Crystal	Symmetry	Functional	Result
monoclinic Co2ZrP12	C2/c, #15	GGA-PBE	unit cell volume (Z = 4) 929.4 Å³
rhombohedral AlBiO3	R-3, #148	DFT-LDA	unit cell volume (hexagonal axes, Z = 6) 401.1 Å³